Calculated properties

formula & symmetry & functional & result \\
\hline
B2 ZnZr & - & DFT-LDA & modulus of elasticity in shear 51 GPa; Young's modulus 134 GPa \\
Cr$_{2}$MnZnF$_{8}$ & #12 & r2SCAN+U & modulus of elasticity in shear 27.5 GPa; Young's modulus 75.1 GPa; Poisson coefficient 0.37; mass per unit volume 4.13 g cm⁻³; K 91.3 GPa; Ranganathan–Ostoja-Starzewski anisotropy index 3.4 \\
AuYLaSi$_{3}$ & #69 & r2SCAN meta-GGA & modulus of elasticity in shear 64.5 GPa; Young's modulus 160 GPa; Poisson coefficient 0.24; mass per unit volume 6.65 g cm⁻³; K 99.6 GPa; Ranganathan–Ostoja-Starzewski anisotropy index 0.20 \\
GaRh$_{3}$La$_{3}$ & #63 & r2SCAN meta-GGA & modulus of elasticity in shear 9.6 GPa; Young's modulus 27.7 GPa; Poisson coefficient 0.45; mass per unit volume 8.32 g cm⁻³; K 86.1 GPa; Ranganathan–Ostoja-Starzewski anisotropy index 7.1 \\
AgMg$_{3}$Ca & #65 & r2SCAN meta-GGA & modulus of elasticity in shear 21.9 GPa; Young's modulus 55.5 GPa; Poisson coefficient 0.27; mass per unit volume 2.99 g cm⁻³; K 39.6 GPa; Ranganathan–Ostoja-Starzewski anisotropy index 1.4 \\
C10H12F2O2S & P21 & r2SCAN+rVV10 & modulus of elasticity in shear 4.6 GPa; Young's modulus 12.4 GPa; Poisson coefficient 0.34; mass per unit volume 1.56 g cm⁻³; K 12.4 GPa; Ranganathan–Ostoja-Starzewski anisotropy index 5.3 \\
Sr4Ir2In3 & C2/m & r2SCAN meta-GGA & modulus of elasticity in shear 20.6 GPa; Young's modulus 52.5 GPa; Poisson coefficient 0.28; mass per unit volume 6.71 g cm⁻³; K 37.1 GPa; Ranganathan–Ostoja-Starzewski anisotropy index 1.3 \\
RuFe$_{2}$Sr$_{3}$O$_{9}$ & #123 & r2SCAN+U & modulus of elasticity in shear 93.6 GPa; Young's modulus 235 GPa; Poisson coefficient 0.26; mass per unit volume 5.74 g cm⁻³; K 160 GPa; Ranganathan–Ostoja-Starzewski anisotropy index 0.11 \\